First-principles data

compound; space group; theory; remark; result
monoclinic BaRuO4Br; C2/m; DFT (r2SCAN); -; "unit cell volume 660.5 Å³; number of atoms in the cell 28"
cubic LiPt3; Pm-3m; DFT-PBEsol; -; "unit cell volume (4 atoms) 55.99 Å³; volume per atom 14.00 Å³"
trigonal Hf3TeSe5; P31m; rVV10; -; "unit cell volume 242.6 Å³; number of formula units Z 1"
MnNi2InN; P4/mmm; DFT-PBEsol; doubtful; unit cell volume (Z = 1) 56.87 Å³
dolomite CaMg(CO3)2; -; r²SCAN+U; -; unit cell volume (hexagonal axes, Z = 3) 319.2 Å³
hexagonal SrGa2P2; P63/mmc; optPBE-vdW; -; "unit cell volume 231.3 Å³; number of atoms in the cell 10"
Li3TaO4; C2/m; r²SCAN+D3(BJ)-ATM; -; "unit cell volume 147.0 Å³; number of formula units Z 2"
monoclinic VW4Al; C2/m; DFT (r2SCAN); -; unit cell volume (12 atoms) 183.6 Å³
tetragonal InAsO4; I41/amd; MS0; -; "unit cell volume 295.3 Å³; number of formula units Z 4"
rhombohedral Ba2Ni2Ir; R-3m; r²SCAN+rVV10; -; "unit cell volume (hexagonal axes) 423.8 Å³; number of formula units Z 3; volume per atom 28.25 Å³"
tetragonal K2OsO2Cl4; I4/mmm; r²SCAN+D3(BJ)-ATM; -; unit cell volume (18 atoms) 412.6 Å³
NiAs-type MoN; P63/mmc; PET-OMat-S (machine-learned potential); -; "unit cell volume (4 atoms) 40.19 Å³; volume per atom 10.05 Å³"
orthorhombic Li11Ti24N36; Pmmm; DFT-PBEsol; -; "unit cell volume 656.0 Å³; number of formula units Z 1; volume per atom 9.240 Å³"
tetragonal Li5AlS4; I-42m; DFT-PBE; -; unit cell volume (Z = 2) 348.4 Å³
Fr6Po2O; P-3m1; r²SCAN+rVV10; -; "unit cell volume 410.5 Å³; number of atoms in the cell 9; volume per atom 45.61 Å³"
ZnIn2SnO6; R3; DFT (r2SCAN); -; unit cell volume (hexagonal axes, 30 atoms) 361.8 Å³
NaCl-type CaSe; -; DFT-PBEsol; -; unit cell volume (Z = 4) 202.9 Å³
tetragonal YCu2Si2; I4/mmm; DFT (r2SCAN); -; "unit cell volume 155.8 Å³; number of atoms in the cell 10"
orthorhombic GeS2; Pnnm; DFT (r2SCAN); -; "unit cell volume 133.1 Å³; number of formula units Z 2"
orthorhombic AlGaBi2O8; Immm; DFT (r2SCAN); -; unit cell volume (24 atoms) 275.9 Å³
tetragonal CuCo2Al3; I4/mmm; DFT (r2SCAN); -; unit cell volume (Z = 4) 282.6 Å³
Ti4MoNi; P4/mmm; EAM (force field); -; unit cell volume (6 atoms) 96.57 Å³
monoclinic Na4Y2ScInS8; C2/m; DFT (r2SCAN); -; unit cell volume (Z = 2) 690.3 Å³
Ca7LaN3; P3m1; optB86b-vdW; -; "unit cell volume (Z = 1) 286.1 Å³; volume per atom 26.01 Å³"
rhombohedral Li2Si4O9; R3; DFT (r2SCAN); -; "unit cell volume (hexagonal axes) 1891 Å³; number of formula units Z 9"
trigonal Zn6S5Se; P31m; PET-OMat-S (machine-learned potential); -; "unit cell volume (Z = 1) 249.1 Å³; volume per atom 20.76 Å³"
CrMn2Ni; Fm-3m; optPBE-vdW; doubtful; "unit cell volume 190.9 Å³; number of atoms in the cell 16; volume per atom 11.93 Å³"
monoclinic ScInAlBP4; Cm; DFT-PBEsol; -; "unit cell volume 289.1 Å³; number of formula units Z 2"
tetragonal Pd2CoNiSn8; I4/mmm; DFT-PBEsol; -; "unit cell volume 499.1 Å³; number of atoms in the cell 24; volume per atom 20.80 Å³"
cubic HfTc2Si; Fm-3m; DFT (r2SCAN); -; "unit cell volume (16 atoms) 237.9 Å³; volume per atom 14.87 Å³"
monoclinic FrGaS2; C2/c; optB86b-vdW; -; "unit cell volume 497.8 Å³; number of atoms in the cell 16"
hexagonal Ta3NbC4; P-6m2; DFT (r2SCAN); -; "unit cell volume 88.96 Å³; number of formula units Z 1; volume per atom 11.12 Å³"